Calculated properties

| compound | symmetry | case | functional | remark | result |
|---|---|---|---|---|---|
| tetragonal silver bismuth chromium oxide AgBiCr$_2$O$_8$ | I$\bar{4}$, No. 82 | Cr interstitial, atomic chemical potentials pinned by the products of host decomposition | r2SCAN with HSE06 band edges | further charges may be stable; By its imaginary polar vibration the perfect crystal would distort at 0 K, and these numbers are for the undistorted form | formation energy E$_f$ of the defect with charge +6 for a Fermi level at the top of the valence band -5.26 eV; formation energy E$_f$ of the defect with charge +5 for a Fermi level at the top of the valence band -5.19 eV; formation energy E$_f$ of the defect with charge +4 for a Fermi level at the top of the valence band -3.67 eV; formation energy E$_f$ of the defect with charge +3 for a Fermi level at the top of the valence band -2.43 eV; formation energy E$_f$ of the defect with charge +2 for a Fermi level at the top of the valence band -1.07 eV; formation energy E$_f$ of the defect with charge +1 for a Fermi level at the top of the valence band 0.66 eV |
| RbSmMo2O8 | Pbcn | F on O's site, site 8d at 0.24 0.41 0.68, in the growth that favours it most | r2SCAN with HSE06 band edges | - | formation energy E$_f$ of the defect with charge +1 for a Fermi level at the top of the valence band -2.45 eV; formation energy E$_f$ of the defect with charge 0 for a Fermi level at the top of the valence band 1.38 eV |
| triclinic silver zinc gallium sulfide AgZn$_3$GaS$_5$ | P1, No. 1 | Ga on the Zn site, 1a site, fractional coordinates 0.5, 0.34, 1.0, growth limit where the defect forms most readily | r2SCAN with HSE06 band edges | further charges may be stable | formation energy E$_f$ of the defect with charge +1 for a Fermi level at the top of the valence band -1.29 eV; formation energy E$_f$ of the defect with charge -1 for a Fermi level at the top of the valence band 4.30 eV |
| MnP4 | Cc | S on P's site, site 4a at 0.2 0.25 0.44, in the growth that favours it most | r2SCAN with HSE06 band edges | further charges may be stable | formation energy E$_f$ of the defect with charge +1 for a Fermi level at the top of the valence band 0.23 eV; formation energy E$_f$ of the defect with charge 0 for a Fermi level at the top of the valence band 1.30 eV |